Computed values

Pt₂NiGa (P4/mmm, #123); r²SCAN; energy above hull 0.0 meV/atom; cohesive energy 5.18 eV/atom; states at Fermi level 0.43 per eV per atom; unenhanced Sommerfeld coefficient 4.00 mJ/(mol K²); density 15.66 g/cm³; formation energy with spin-orbit coupling -0.447 eV/atom